Calculated properties

Task: estimate the r²SCAN result for a-Zr-B-Ta (26 at.% B and 14 at.% Ta, balance Zr) (remark: a learned potential made the glass).
Answer: Kubo-Greenwood resistivity at 300 K 178 μΩ cm

Task: estimate the r²SCAN result for a-Mo-W (43 at.% W, balance Mo) (remark: a learned potential made the glass; some cells are partly ordered).
Answer: Kubo-Greenwood resistivity at 300 K 114 μΩ cm